{"formula": "BaNi2As2", "sg": "C2/m", "xc": "PET-OMat-S (machine-learned potential)", "cell volume V [Å³]": 204.1, "number of formula units Z": 2}
{"formula": "PbWF6", "sg": "R-3", "xc": "DFT-PBEsol", "unit cell volume (hexagonal axes, Z = 3) [Å³]": 427.2}
{"formula": "Cd3BeS4", "sg": "Pm", "xc": "r2SCANh", "unit cell volume (8 atoms) [Å³]": 177.2}
{"formula": "zinc-blende MnSb", "xc": "DFT-PBEsol", "volume of the conventional unit cell (Z = 4) [Å³]": 223.7, "volume per atom [Å³]": 27.97}
{"formula": "CaCu2O3", "sg": "Pmmn", "xc": "DFT-r2SCAN", "conventional cell volume (12 atoms) [Å³]": 146.2}
{"formula": "triclinic CuWO4", "sg": "P-1", "xc": "DFT-r2SCAN", "remark": "in a magnetic state that probably isn't this functional's lowest, since another run in it finds one of lower formation energy", "unit cell volume [Å³]": 133.9, "number of formula units Z": 2, "volume per atom [Å³]": 11.16}
{"formula": "WTe2", "sg": "Pa-3", "xc": "r2SCAN+rVV10+SOC", "unit cell volume [Å³]": 294.2, "number of formula units Z": 4}
{"formula": "BaF5Ga", "sg": "P212121", "xc": "DFT-r2SCAN", "unit cell volume [Å³]": 390.0, "number of formula units Z": 4}
{"formula": "CSi3Sn4", "sg": "P3m1", "xc": "GAM", "unit cell volume (Z = 1) [Å³]": 202.3}
{"formula": "B4Re", "sg": "P63/mmc", "xc": "r2SCAN, at 300 K with vibrations", "cell volume V [Å³]": 81.00, "number of atoms in the cell": 10, "volume per atom [Å³]": 8.100}
{"formula": "Cu2CdSiS4", "sg": "Pmn21", "xc": "r2SCAN-L", "cell volume (16 atoms) [Å³]": 308.0, "volume per atom [Å³]": 19.25}
{"formula": "Br6Na3Y", "sg": "P-31c", "xc": "DFT-PBE", "unit cell volume [Å³]": 656.4, "number of formula units Z": 2, "volume per atom [Å³]": 32.82}
{"formula": "MgCu4Sn-type MgNdNi4", "xc": "DFT-PBE", "unit cell volume (Z = 4) [Å³]": 357.8}
{"formula": "Pd2Sn3Sr3", "sg": "C2/m", "xc": "DFT-PBEsol", "unit-cell volume (16 atoms) [Å³]": 435.7}
{"formula": "LiNbO3-type GeO3Zn", "xc": "rigid-ion Morse (force field)", "unit-cell volume (hexagonal axes, Z = 6) [Å³]": 283.4}
{"formula": "NbO9Sr3Ti2", "sg": "P4/mmm", "xc": "DFT-PBEsol", "unit-cell volume (Z = 1) [Å³]": 183.3}